Simulation summary

1. triclinic MnSb2F12 (P-1): r2SCAN+rVV10 density 4.39 g/cm³, energy above competing phases -28 meV/atom, cohesive energy 3.88 eV/atom
2. K4Ba8SbAs3O4 (Pm): r2SCAN+rVV10 density 4.76 g/cm³, energy above competing phases 8 meV/atom, cohesive energy 3.98 eV/atom